DFT results

| Crystal | Symmetry | Functional | Result |
|---|---|---|---|
| Tc<sub>2</sub>ZnSi<sub>3</sub> | P4mm | HSE06 | calculated smallest direct band-gap energy E<sub>g</sub>,dir 1.03 eV |
| BaCoO2Br | Cmcm | HSE06 | calculated smallest direct band-gap energy E<sub>g</sub>,dir 3.68 eV |
| ThVN<sub>3</sub> | C2/c | HSE06 | calculated smallest direct band-gap energy E<sub>g</sub>,dir 2.89 eV |
| Ca<sub>2</sub>NbMoO<sub>6</sub> | C2/m | GW (G0W0@r2SCAN) | calculated smallest direct band-gap energy E<sub>g</sub>,dir 1.79 eV; calculated E<sub>g</sub> (with SOC) 1.55 eV; quasiparticle renormalization factor Z at the VBM 0.70; Z factor at the conduction band edge 0.74 |
| C<sub>4</sub>H<sub>12</sub>N<sub>6</sub> | P2<sub>1</sub>/c | HSE06 | calculated smallest direct band-gap energy E<sub>g</sub>,dir 6.28 eV; calculated E<sub>g</sub> (with SOC) 5.94 eV |
| Sr6GeO8 | Fm-3m | HSE06 | calculated smallest direct band-gap energy E<sub>g</sub>,dir 3.34 eV; calculated E<sub>g</sub> (with SOC) 3.18 eV |
| β-K2SO4-type Cs<sub>2</sub>ZnCl<sub>4</sub> | - | HSE06 | calculated smallest direct band-gap energy E<sub>g</sub>,dir 6.17 eV; calculated E<sub>g</sub> (with SOC) 6.15 eV |
| K<sub>3</sub>Ba<sub>2</sub>TcO<sub>6</sub> | C2/m | HSE06 | calculated smallest direct band-gap energy E<sub>g</sub>,dir 1.78 eV |